DFT results

DFT (r2SCAN) run on InS, 2D sheet finished: ionization potential (IP) = 6.59 eV
DFT-PBEsol run on tetragonal Co₂Be (#140) finished: cell volume per atom = 9.2 Å³ per atom
r²SCAN+rVV10 run on rhombohedral Ge₃As₂Te₆ (#166) finished: C11 = 102 GPa, C12 = 22.4 GPa, C13 = 24.3 GPa, C33 = 46.3 GPa, C44 = 31.4 GPa, C14 = -13.3 GPa
hybrid DFT (HSE06) run on GaP, selenium dopant on a gallium site (Se_Ga), 6.25% Se-doped (remark: doubtful) finished: calculated largest spacing between adjacent energy levels near the Fermi level = 0.639 eV; vs measured: undoped GaP (zincblende, F-43m): band gap 2.27 eV (300 K, indirect)
MS-B86bl run on tetragonal HfFeNiSi₂ (#119), uniaxial strain ∥ [001]: -1.6% finished: N(E) within ~0.2 eV of E_F = 0.481 states/eV per atom, ΔE vs. the undeformed cell = 3.225 meV/atom, σ_uniaxial (tensile > 0) = -4.553 GPa
DFT (r2SCAN) run on rhombohedral Ti₇Sn₄ (#166) finished: Fermi-level density of states g(E_F) in the presence of SOC = 0.54 per eV per atom
DFT (r2SCAN) run on trigonal ordered Ba₀.₅Sr₀.₅MgIn (#164) (remark: metallic, and in good metals electrons carry most of the heat) finished: ratio of bulk modulus to shear modulus = 1.34, longitudinal wave velocity = 3.73 km/s, transverse acoustic velocity = 2.28 km/s, Debye velocity = 2.52 km/s, T_Debye = 234 K, glass limit of κ_lat = 0.45 W/m-K
DFT (r2SCAN) run on Ga2Ti5N3 (R-3m) finished: mean Bader atomic volume of gallium = 20.8 Å³, mean Bader atomic volume of titanium = 9.3 Å³, mean Bader atomic volume of nitrogen = 11.3 Å³
DD-RSH-CAM run on GaAlSb2 (I-42d), Si on Al's site finished: (0/+) charge transition level above the VBM = 1.43 eV, (0/+) charge transition level below the CBM = 0.03 eV
DFT (r2SCAN) run on BiScO3 (C2/c), (110) surface, ending in half a plane of Sc over O finished: surface relaxation Δz of the outer Sc atoms (relative to the slab center, outward positive) = -0.33 Å
hybrid DFT (HSE06) run on rhombohedral Y₃Ag₃SnSe₈ (#166) finished: calculated E_g (direct) = 0.78 eV, calculated E_g (with SOC) = 0.37 eV, calculated minimum direct band gap with spin-orbit coupling = 0.67 eV
hybrid DFT (HSE06) run on tetragonal Al₂BP₃ (#119), +6.75% [110]/[001] shear strain finished: calculated band gap = 1.35 eV